Computed values

[r2SCAN+rVV10] GeIrSe4 in No. 12, 193Ir Mössbauer spectrum: isomeric shift of iridium referred to Ir metal = -0.50 mm/s
[r2SCAN] La3Pt4Ga2 in No. 12: electronic density of states N(E_F) with SO coupling = 0.56 per eV per atom
[r2SCAN+D3(BJ)] Ba2BiTaO6 in R-3, Ge substituting for Ta, 1 in 4: substitutional energy = 6.3 eV
[r2SCAN] Mg2Si5N8 in No. 9: mean LO phonon frequency ω_LO = 79 meV
[r2SCAN+rVV10 with HSE06 band edges] SrThBr6 in No. 51, Sr monovacancy: number of unpaired electrons in the 0 charge state = 0.00, number of unpaired electrons in the -1 charge state = 1, number of unpaired electrons in the -2 charge state = 0.00
[r2SCAN] Ti3Nb13 in Amm2, (031) surface: surface energy γ = 2.3 J/m2
[r2SCAN+rVV10] NdCuTe2 in No. 14, (011)-oriented surface: surface energy γ = 0.5 J/m2
[r2SCAN+rVV10] C12H17N3O7 in No. 2: energy above hull (E_hull) = 173 meV/atom, atomization energy per atom = 4.74 eV atom⁻¹, mass per unit volume = 1.55 g/cm^3